[r2SCAN+rVV10] YAg3Te3 (space group R-3): nearest-neighbour bond length d(Ag–Te) = 2.79 Å, nearest-neighbour bond length d(Y–Te) = 3.08 Å
[r²SCAN] MgTi2O5 (space group C2/c), at 300 K: cubic anharmonic force as a percentage of the harmonic force at classical thermal displacements = 15, percent 4-phonon contribution to τ⁻¹ of heat-carrying phonons = 6, coherence contribution to lattice thermal conductivity in percent = 11
[r²SCAN] SrZn4Ga2 (space group Cmmm): Drude plasma frequency = 6.23 eV, r.m.s. Fermi speed = 10.1 ×10⁵ m/s, ρ0 × λ = 13.3 ×10⁻¹⁶ Ω m², minimum unscreened plasma frequency = 5.80 eV, largest principal value of ωp = 6.49 eV, resistivity–mean free path product along the best axis = 12.3 ×10⁻¹⁶ Ω m²
[r²SCAN] tetragonal Ba2YCu3O6, (103)-oriented surface, terminated by O over O and O, from the bulk band edges: surface electron affinity = 4.22 eV
[HSE] IrSnAs (space group P21/c): calculated bandgap = 0.00 eV
[r2SCAN + SOC] RhSbAs (space group P21/c) (remark: The undoped crystal's own electrons and holes change the coefficient by 10 μV/K or more up to 10¹⁹ per cm³ at 600 K and up to 10²⁰ at 900 K, and the second set's often at heavier doping and lower temperature too. Those values hang on the gap, and on giving electrons and holes the same relaxation time. r2SCAN usually makes a gap too narrow. HSE06 gives these bands a gap of 0.59 eV): Seebeck coefficient at zero doping and 300 K with 1/τ(E) ∝ DOS(E) = -272 uV/K, Seebeck coefficient at zero doping and 600 K with 1/τ(E) ∝ DOS(E) = -107 uV/K, Seebeck coefficient at zero doping and 900 K with 1/τ(E) ∝ DOS(E) = -41 uV/K
[r2SCAN with HSE06 band edges] DyBi2O4I (space group P4/mmm), Dy-site Fe: emission FWHM at 300 K for hole capture in charge state -1 = 0.47 eV
[HSE] V6O13 (space group P-1): highest magnetic moment on any atom = 0.71 Bohr magnetons, volume magnetization μ0M = 0.00 T, min(E_non-FM) − EFM = -21 meV per magnetic atom
[r²SCAN] RbC2AsO6 (space group C2/c): energy above hull (E_hull) = 65 meV atom⁻¹, E_coh per atom = 5.04 eV/atom, density = 2.92 g cm⁻³
[r2SCAN+U] Y2Ni2O7 (space group Fd-3m): net magnetization = 0.00 Bohr magnetons per atom
[r²SCAN] Sn3Te (space group P4/mmm), (110)-oriented surface, slab thickness = 12.3 Å (remark: doubtful): electronic density of states near the Fermi level (within about 0.2 eV) = 0.441 states/eV per atom
[r²SCAN] CeCoGe3 (space group I4mm): EFG Vzz (Co) = -2.66 ×10²¹ V/m², Co-site field-gradient asymmetry parameter = 0.02, absolute value of the nuclear quadrupole coupling constant of cobalt = 27.0 MHz, highest zero-field quadrupole resonance frequency of the Co nuclei = 5.79 MHz
[r²SCAN] rock-salt NaI: highest phonon frequency as q → 0 including the nonanalytic term = 172 cm-1, νLO(Γ) = 172 cm-1; vs experiment: zone-centre LO phonon = 181 cm⁻¹ (infrared reflectivity oscillator fit)
[PET-OMat-S (machine-learned potential)] MgCd4Zn3S8 (space group P3m1): Hill-averaged shear modulus GH = 21.62 GPa, polycrystalline Young's modulus (Hill) = 57.61 GPa, elastic stiffness constant C11 = 84.94 GPa, elastic stiffness constant C12 = 44.09 GPa, elastic stiffness constant C13 = 38.37 GPa, elastic stiffness constant C33 = 105.2 GPa
[r2SCAN+rVV10] MgZnSe2 (space group P3m1), (10-12) surface, ending in half a plane of Mg over Se, from the bulk band edges: surface electron affinity = 4.22 eV
[r²SCAN] Cu3Au4Ga2 (space group C2/m): formation energy = -0.08 eV/atom